Computed values

| crystal | symmetry | system | expt. | theory | remark | computed band gap [eV] |
|---|---|---|---|---|---|---|
| CaCuAl | P-62m, hexagonal | - | - | PBEsol | - | 0.00 |
| SrCaZn2 | P4/mmm, tetragonal | - | - | r2SCAN | - | 0.00 |
| TlPO4·H2O | P-1, triclinic | - | - | HSE06 | - | 3.56 |
| ZrTi2Nb2N5 | I4mm, tetragonal | - | - | HSE06 | - | 0.00 |
| SrP2O6 | P21/c | - | SrP2O6 (amorphous): optical gap 6.8 eV (metaphosphate glass, thin sample, edge at 180 nm, VUV transmission edge) | r2SCAN | - | 6.32 |
| Tl2UCl6 | C2/m, monoclinic | - | - | r2SCAN+U | - | 1.85 |
| Cu10ZnAl7Ti2Se20 | I-4, tetragonal | - | - | r2SCAN | - | 0.00 |
| rock-salt VO | Fm-3m | on the r2SCAN+U structure | - | HSE06 | - | 3.16 |
| V3Re5 | P4/mmm | - | - | HSE06 | - | 0.00 |
| Na6CoBr6Cl2 | R-3m | - | - | r2SCAN+U+rVV10 | - | 3.02 |
| Tl2CdGeS4 | I-42m | - | - | PBEsol | - | 0.72 |
| Zr2PdGa | P4/mmm, tetragonal | - | - | PBEsol+DMFT | - | 0.00 |
| cubic perovskite LaCuO3 | - | at 8 GPa | - | HSE06 | - | 0.00 |
| MgCuAl2GeAs3S2 | C222, orthorhombic | - | - | r2SCAN | - | 0.71 |
| CaPmCuSe3 | P21/m, monoclinic | - | - | HSE06 | 4f levels left out | 1.27 |
| C13H9Cl2N5 | P-1, triclinic | - | - | HSE06 | - | 4.14 |
| Ti3MoC4 | I4/mmm, tetragonal | - | - | HSE06 | - | 0.00 |
| FeV3(PO4)6 | R3, rhombohedral | - | - | HSE06 | - | 2.47 |
| K3Sr7V3O12(SO4)3F2 | P3, trigonal | - | - | HSE06 | - | 5.88 |
| TbVO4 | I41/amd | - | - | HSE06 | 4f levels left out | 4.49 |
| NiP5O14 | P21/c | - | - | HSE06 | - | 0.88 |
| Ca8Sb5Br | I-4, tetragonal | - | - | r2SCAN+rVV10 | - | 1.44 |
| Ho5Tl4 | P63/mcm, hexagonal | - | - | r2SCAN | 4f levels left out | 0.00 |
| MgNi5As4 | P21/m, monoclinic | - | - | r2SCAN+rVV10 | - | 0.00 |